Simulation summary

At the r2SCAN level, Fe2IrSi in #71 shows a formation energy per atom of -0.30 eV per atom. At the r²SCAN+rVV10 level, KPrTe2 in #166 shows a formation energy per atom of -1.67 eV per atom. According to PBEsol, ScInS3 in #11 (remark: doubtful: it relaxed to a cell whose proportions differ from the given one's by over 8%) has a formation energy per atom of -1.25 eV per atom. At the r²SCAN+rVV10 level, C16H12BrMnN2O3S in #2 shows a formation energy per atom of -0.18 eV per atom.